(010) monoclinic CsSnCl3 surface, outermost layer SnCl, subsurface Cl, Cl and 2 Cs | r2SCAN+rVV10 | displacement of surface tin atoms away from the middle of the slab 0.20 Å | displacement of surface chlorine atoms away from the middle of the slab 0.14 Å
(31-2) monoclinic Sn4Se3S2 surface (space group No. 12), outermost layer S, subsurface Sn4Se3 | r2SCAN+rVV10 | displacement of surface sulfur atoms away from the middle of the slab 0.06 Å
(101) tetragonal Nb2RuPdSn2 surface (space group No. 122), outermost layer half a layer of NbSn, subsurface Pd | r2SCAN meta-GGA | displacement of surface niobium atoms away from the middle of the slab -1.89 Å | displacement of surface tin atoms away from the middle of the slab -0.25 Å
HfAg (space group P4/nmm), (100) surface, ending in HfAg over HfAg | r2SCAN meta-GGA | displacement of surface hafnium atoms away from the middle of the slab -0.14 Å | displacement of surface silver atoms away from the middle of the slab 0.03 Å
(103) tetragonal NbPd3Zn2 surface (space group No. 123), outermost layer NbPd3Zn2, subsurface NbPd3Zn2 | r2SCAN meta-GGA | displacement of surface niobium atoms away from the middle of the slab -0.34 Å
(10-11) rhombohedral CaIn2As2 surface (space group No. 166), outermost layer half a layer of Ca, subsurface As | r2SCAN+rVV10 | displacement of surface calcium atoms away from the middle of the slab -0.23 Å
(101) monoclinic FeTaTe3 surface (space group No. 11), outermost layer Te, subsurface Te and Ta | r2SCAN+rVV10 | displacement of surface tellurium atoms away from the middle of the slab -0.18 Å
(010) orthorhombic KCuNpS3 surface (space group No. 63), outermost layer K, subsurface 2 S | r2SCAN meta-GGA | displacement of surface potassium atoms away from the middle of the slab -0.41 Å
(101) orthorhombic AgNb3O8 surface (space group No. 72), outermost layer half a layer of O, subsurface 2 O | r2SCAN meta-GGA | displacement of surface oxygen atoms away from the middle of the slab -0.06 Å
(010) monoclinic La2ZnRhO6 surface (space group No. 14), outermost layer half a layer of O, subsurface half a layer of O, La, O, ZnRh, O, La, 2 O, 2 O and La | r2SCAN meta-GGA | displacement of surface oxygen atoms away from the middle of the slab -0.16 Å
Sr5Bi2O2 (space group P4/mmm), (102) surface, ending in half a plane of Sr over Sr and Sr | r2SCAN+rVV10 | displacement of surface strontium atoms away from the middle of the slab -0.31 Å
BaCaZn2Ge2 (space group P-3m1), (10-12) surface, ending in Ge over Zn | r2SCAN meta-GGA | displacement of surface germanium atoms away from the middle of the slab -0.12 Å
(001) monoclinic Sr2PdSb2 surface (space group No. 12), outermost layer Sb, subsurface Sr | r2SCAN+rVV10 | displacement of surface antimony atoms away from the middle of the slab 0.06 Å
(001) orthorhombic Er(SeO3)Cl surface (space group No. 62), outermost layer OCl, subsurface Se | r2SCAN meta-GGA | displacement of surface oxygen atoms away from the middle of the slab -0.58 Å | displacement of surface chlorine atoms away from the middle of the slab 0.37 Å
(100) orthorhombic Y3Si2O8Cl surface (space group No. 62), outermost layer YO2, subsurface 2 O | r2SCAN meta-GGA | displacement of surface oxygen atoms away from the middle of the slab -0.02 Å | displacement of surface yttrium atoms away from the middle of the slab -0.46 Å
Zn2Sc2O5 (space group R3m), (11-20) surface, ending in Zn2Sc2O5 over Zn2Sc2O5 | r2SCAN meta-GGA | displacement of surface zinc atoms away from the middle of the slab -0.38 Å
BiAsO4 (space group I41/a), (001) surface, ending in 2 O over BiAs | r2SCAN meta-GGA | displacement of surface oxygen atoms away from the middle of the slab -0.06 Å
(114) tetragonal Sr2Mn3As2O2 surface (space group No. 139), outermost layer half a layer of Mn, subsurface SrAs | r2SCAN meta-GGA | displacement of surface manganese atoms away from the middle of the slab -0.25 Å
(0001) hexagonal NbAu2 surface (space group No. 191), outermost layer half a layer of Nb, subsurface 2 Au | r2SCAN meta-GGA | displacement of surface niobium atoms away from the middle of the slab -0.35 Å
SrZnV2O7 (space group P21/c), (100) surface, ending in O over O and SrZnVO2 | r2SCAN meta-GGA | displacement of surface oxygen atoms away from the middle of the slab -0.08 Å
(100) triclinic BaMo(BO3)2 surface (space group No. 2), outermost layer half a layer of O, subsurface B, O, half a layer of O and BaMo | r2SCAN+U | displacement of surface oxygen atoms away from the middle of the slab -1.88 Å
LaGaOSe2 (space group Pca21), (010) surface, ending in Se over Ga | r2SCAN meta-GGA | displacement of surface selenium atoms away from the middle of the slab 0.20 Å
(010) orthorhombic Ca3Zn8 surface (space group No. 71), outermost layer Ca3Zn8, subsurface Ca3Zn8 | r2SCAN meta-GGA | displacement of surface calcium atoms away from the middle of the slab -0.09 Å
(001) orthorhombic Rb4Mg3H10 surface (space group No. 64), outermost layer half a layer of H, subsurface Mg | r2SCAN meta-GGA | displacement of surface hydrogen atoms away from the middle of the slab -0.25 Å
(100) orthorhombic Ba2PdF6 surface (space group No. 64), outermost layer half a layer of Pd, subsurface 2 F | r2SCAN meta-GGA | displacement of surface palladium atoms away from the middle of the slab -1.16 Å
InTe (space group P63/mmc), (0001) surface, ending in Te over In | r2SCAN+rVV10 | displacement of surface tellurium atoms away from the middle of the slab 0.00 Å
(100) tetragonal K2SnBr6 surface (space group No. 128), outermost layer half a layer of Br, subsurface half a layer of Br and K2SnBr2 | r2SCAN+rVV10 | displacement of surface bromine atoms away from the middle of the slab -0.11 Å
(001) monoclinic C9H7AgBF4N7 surface (space group No. 11), outermost layer 2 F, subsurface B | r2SCAN+rVV10 | displacement of surface fluorine atoms away from the middle of the slab -0.28 Å
ScGaO3 (space group C2/c), (100) surface, ending in Ga over O | r2SCAN meta-GGA | displacement of surface gallium atoms away from the middle of the slab -0.78 Å
(001) monoclinic La4PtTe2S surface (space group No. 10), outermost layer half a layer of Te, subsurface La | r2SCAN+rVV10 | displacement of surface tellurium atoms away from the middle of the slab -0.10 Å
(130) orthorhombic V3CP surface (space group No. 63), outermost layer P, subsurface V | r2SCAN meta-GGA | displacement of surface phosphorus atoms away from the middle of the slab 0.04 Å
(101) orthorhombic Ba2P2O7 surface (space group No. 62), outermost layer Ba, subsurface BaO2 and PO3 | r2SCAN meta-GGA | displacement of surface barium atoms away from the middle of the slab -0.42 Å